crystal & symmetry & functional & remark & result \\
\hline
Na$_{2}$AgRhO$_{4}$ & P2/m & r²SCAN & - & cell volume V (8 atoms) 95.28 Å³; volume per atom 11.91 Å³ \\
Ge$_{3}$As$_{4}$ & I$\bar{4}$2m & optB86b-vdW & - & unit-cell volume (14 atoms) 326.3 Å³ \\
Pd5Te3 & C2 & r2SCAN+rVV10 & - & conventional cell volume (32 atoms) 657.6 Å³ \\
PbCrF$_{6}$ & R$\bar{3}$ & r²SCAN & doubtful: the cell isn't fully relaxed & conventional cell volume (hexagonal axes, Z = 3) 350.0 Å³ \\
FePd$_{2}$Co$_{3}$Ni$_{3}$ & P31m & GGA-PBEsol & - & unit-cell volume (9 atoms) 104.5 Å³; volume per atom 11.61 Å³ \\
Rh$_{3}$Pt & Imm2 & PET-MAD-S 1.6 (machine-learned potential) & - & cell volume 114.0 Å³; number of atoms in the cell 8; volume per atom 14.25 Å³ \\
Ag3Au3O4 & R-3m & r²SCAN & - & cell volume V (hexagonal axes) 497.5 Å³; number of atoms in the cell 30; volume per atom 16.58 Å³ \\
Co$_{2}$RhAl$_{4}$ & R$\bar{3}$m & GGA-PBEsol & - & unit cell volume (hexagonal axes, 21 atoms) 278.1 Å³ \\